Calculations on LiCrTc2O6 in R3 with r²SCAN+U yield a unit cell volume (hexagonal axes) of 305.7 Å³ and a number of formula units Z of 3.
With PBEsol, we obtain for lead scandium niobate in C2/m a unit cell volume of 263.7 Å³ and a number of formula units Z of 2.
Calculations on Naples yellow in C2/m with PBEsol yield a unit cell volume (Z = 2) of 403.0 Å³.
With r²SCAN+rVV10, we obtain for RbNa2PS4 in P-42_1c a unit cell volume of 376.5 Å³ and a number of formula units Z of 2.
Calculations on SrCdF4 in I41/a with PET-MAD-S 1.6+D3(BJ) (machine-learned potential) (remark: doubtful) yield a unit cell volume (Z = 4) of 344.8 Å³.
With mBEEF, we obtain for antiperovskite Na3SeH a unit cell volume of 88.71 Å³ and a number of atoms in the cell of 5.
Calculations on Hf2Zr3S10 in C2/m with PBE+D3(BJ) yield a unit cell volume (30 atoms) of 652.6 Å³.
Calculations on NiSn4 in Fmmm with r2SCAN yield a unit cell volume (20 atoms) of 473.3 Å³ and a volume per atom of 23.66 Å³.
Calculations on WNbC in P3m1 with PET-OMat-S (machine-learned potential) yield a unit cell volume (3 atoms) of 40.30 Å³.
With PET-MAD-S 1.6 (machine-learned potential), we obtain for Ba6GaSb2 in P-62m a unit cell volume of 379.3 Å³, a number of formula units Z of 1 and a volume per atom of 42.15 Å³.
Calculations on CuAuNiSn2 in P3m1 with HSE06 yield a unit cell volume (Z = 1) of 88.17 Å³.
Calculations on Hf3Pt2Si3 in Cmcm with PBE yield a unit cell volume (Z = 4) of 532.8 Å³ and a volume per atom of 16.65 Å³.
With r²SCAN+rVV10, we obtain for CoAl2S4 in I-4 a unit cell volume (14 atoms) of 284.2 Å³.
Calculations on SnPbS2 in R-3m with PBEsol yield a unit cell volume (hexagonal axes, 12 atoms) of 295.6 Å³.
With vdW-DF3-opt2, we obtain for C14 HfAl2 a unit cell volume of 204.6 Å³ and a number of formula units Z of 4.
With r²SCAN+rVV10, we obtain for C12H8N2O9P2VZn2 in P-1 a unit cell volume (72 atoms) of 763.9 Å³ and a volume per atom of 10.61 Å³.
With r²SCAN0, we obtain for Sr4Ca11CdO16 in I4/mmm a unit cell volume (Z = 2) of 927.4 Å³.
With MACE-MPA-0 (machine-learned potential), we obtain for damiaoite (PtIn2) a unit cell volume of 271.9 Å³, a number of atoms in the cell of 12 and a volume per atom of 22.65 Å³.
With HSE06, we obtain for lithium aluminum selenide in I-42d a unit cell volume of 373.1 Å³ and a number of atoms in the cell of 16.
Calculations on Fe3Ni5 in R3m with PBEsol yield a unit cell volume (hexagonal axes) of 256.3 Å³ and a number of formula units Z of 3.
Calculations on Tl3Nd2DySe6 in C2/m with r²SCAN+rVV10 yield a unit cell volume (Z = 2) of 712.8 Å³ and a volume per atom of 29.70 Å³.
With PBEsol, we obtain for NaCuCoTeSe in P3m1 a unit cell volume (Z = 3) of 304.5 Å³.
With PBEsol, we obtain for Ca3PbSn2O9 in P-3m1 a unit cell volume of 206.9 Å³ and a number of atoms in the cell of 15.
Calculations on hydronium nitrate in R3 with r²SCAN+rVV10 yield a unit cell volume (hexagonal axes, 24 atoms) of 210.2 Å³.